Calculated properties

At the r2SCAN level, beta-potassium sulphate shows a vibrational free energy (50 K) of 75 meV/atom, a vibrational free energy (100 K) of 72 meV/atom, a vibrational free energy (200 K) of 58 meV/atom, a vibrational free energy (298 K) of 36 meV/atom, a vibrational free energy (600 K) of -66 meV/atom and a vibrational free energy (1000 K) of -253 meV/atom.